| crystal | space group | method | result |
|---|---|---|---|
| Ag | Pnnm, orthorhombic | r2SCAN | conventional cell volume (26 atoms) 453.7 Å³; volume per atom 17.45 Å³ |
| IrHf2 | Fd-3m, cubic | r2SCAN | cell volume V (96 atoms) 1882 Å³ |
| InRh3 | I4/mmm, tetragonal | PET-OMAD-S (machine-learned potential) | unit-cell volume 118.6 Å³; number of formula units Z 2; volume per atom 14.82 Å³ |
| CaBa4Te5 | I4/mmm, tetragonal | PBEsol | unit cell volume 798.6 Å³; number of formula units Z 2; volume per atom 39.93 Å³ |